Simulation summary

According to DFT-r2SCAN, Cu₂ZrGe [#225] has a unit cell volume (Z = 4) of 239.6 Å³.
According to MS1, TiW₂B₂ [#127] has a unit cell volume (10 atoms) of 112.2 Å³ and a volume per atom of 11.22 Å³.